Computed values

WTa<sub>2</sub>VC<sub>3</sub> (R3m, rhombohedral) | HSE06 | cell volume V (hexagonal axes, 21 atoms): 236.2 Å³
Ta<sub>6</sub>Pt<sub>7</sub> (R-3m, rhombohedral) | HSE06 | volume of the conventional unit cell (hexagonal axes): 641.7 Å³ | number of formula units Z: 3
o-terbium manganite | PBE+U | unit cell volume: 237.0 Å³ | number of atoms in the cell: 20 | volume per atom: 11.85 Å³
Ti<sub>5</sub>NiBPbSi (Pm, monoclinic) | MACE-MPA-0 (machine-learned potential) | volume of the unit cell (9 atoms): 137.0 Å³ | volume per atom: 15.22 Å³